r²SCAN+U run on (001)-oriented tetragonal strontium nickel tungstate surface finished: surface energy σ = 1.34 J/m^2
DFT-r2SCAN run on (010)-oriented Hf2ZrCN2 surface (No. 71), 11.4 Å film finished: surface energy σ = 1.71 J/m^2
DFT-r2SCAN run on (011)-oriented CuCrSnS4 surface (No. 74) (remark: may be polar) finished: surface energy σ = 0.56 J/m^2
DFT-r2SCAN run on (120)-oriented ordered Hf0.5Zr2.5Si2 surface (No. 83) finished: surface energy σ = 2.24 J/m^2
DFT-r2SCAN run on (113)-oriented Zr6ON2 surface (No. 58) finished: surface energy σ = 1.83 J/m^2
DFT-r2SCAN run on (111)-oriented YPdAg2 surface (No. 139) finished: surface energy σ = 1.25 J/m^2
r²SCAN+SOC run on Ta2AgAl3 (P63/mmc), (10-10) surface, 9.0 Å film (remark: doubtful: it includes the strain energy of another functional's geometry) finished: surface energy σ = 2.17 J/m^2
r²SCAN+rVV10 run on (100)-oriented CdSc2Te4 surface (No. 227) finished: surface energy σ = 0.56 J/m^2
DFT-r2SCAN run on YAu4Zn6 (P-6m2), (10-10) surface finished: surface energy σ = 1.05 J/m^2
r²SCAN+D4 run on (010)-oriented V2O2(OH)3 surface (No. 8) finished: surface energy σ = 1.41 J/m^2
r²SCAN+U run on (10-14)-oriented calcite-type chromium borate surface, outermost layer O, subsurface CrBO finished: surface energy σ = 1.22 J/m^2
DFT-r2SCAN run on (01-15)-oriented Zr2Co17 surface (No. 166) finished: surface energy σ = 2.53 J/m^2
DFT-r2SCAN run on (0001)-oriented RbCu3O2 surface (No. 164) finished: surface energy σ = 0.29 J/m^2
DFT-r2SCAN run on (010)-oriented Cs2SnBr2F2 surface (No. 62) finished: surface energy σ = 0.08 J/m^2
r²SCAN+rVV10 run on (02-21)-oriented In7Te10 surface (No. 155) finished: surface energy σ = 0.40 J/m^2
r²SCAN+rVV10 run on (10-10)-oriented Zn4GeTe5 surface (No. 156) finished: surface energy σ = 0.55 J/m^2
DFT-r2SCAN run on (20-21)-oriented hexagonal ε-niobium nitride surface finished: surface energy σ = 1.56 J/m^2
r²SCAN+rVV10 run on (102)-oriented Sc5Ga3 surface (No. 140) finished: surface energy σ = 1.50 J/m^2
DFT-r2SCAN run on (10-12)-oriented TiTa2W2B4C3 surface (No. 187) finished: surface energy σ = 3.43 J/m^2
r²SCAN+rVV10 run on thallium(III) sulfide (Tl2S3) (No. 36), (021) surface plane finished: surface energy σ = 0.32 J/m^2
DFT-r2SCAN run on (130)-oriented Ca5LaCo6N6 surface (No. 21) finished: surface energy σ = 1.52 J/m^2
DFT-r2SCAN run on (001)-oriented Zn8Ge4Si4P15N surface (No. 1) (remark: perhaps lowered by a distortion) finished: surface energy σ = 1.01 J/m^2
DFT-r2SCAN run on Tl2Mg12Zn12Te13Se13 (P1), (2-11) surface (remark: may be polar) finished: surface energy σ = 0.48 J/m^2
DFT-r2SCAN run on CaPtGe2 (Cmcm), (001) surface, ending in half a plane of CaGe2 over Ge finished: surface energy σ = 1.18 J/m^2
r²SCAN+rVV10 run on (10-2)-oriented Ca2BiF surface (No. 14) finished: surface energy σ = 0.56 J/m^2
r²SCAN+rVV10 run on Zr5TaSi4 (P4/m), (120) surface finished: surface energy σ = 2.56 J/m^2
DFT (LDA) run on (100)-oriented ordered Sr0.5Ca0.5Si2 surface (No. 119), 8.6 Å film (remark: doubtful: it includes the strain energy of another functional's geometry) finished: surface energy σ = 0.98 J/m^2
SevenNet-0+D3(BJ) (machine-learned potential) run on lithium zirconate (Li2ZrO3) (No. 65), (010) surface plane, 4.7 Å film finished: surface energy σ = 0.91 J/m^2
DFT-PBEsol run on (101)-oriented TaRu5Si4 surface (No. 123), 11.4 Å film finished: surface energy σ = 3.04 J/m^2
DFT-r2SCAN run on (311)-oriented ZnMnFe4O8 surface (No. 216) (remark: may be polar) finished: surface energy σ = 1.30 J/m^2
PET-OMAD-S+D3(BJ) (machine-learned potential) run on (010)-oriented YAsSe surface (No. 62), 3.9 Å film finished: surface energy σ = 1.05 J/m^2
DFT-r2SCAN run on Li6Zn4Si3O13 (P63), (11-20) surface finished: surface energy σ = 0.91 J/m^2